W<sub>0.641</sub>Te<sub>0.359</sub>S<sub>2</sub> (R3m, #160), randomly substituted solid solution
functional: r²SCAN+rVV10
remark: The cell didn't keep the structure that is given, since its atoms moved up to 0.9 Å from their sites, so its values are those of a distorted form
⟨W–S⟩ bond length: 2.43 Å
⟨Te–S⟩ bond length: 2.78 Å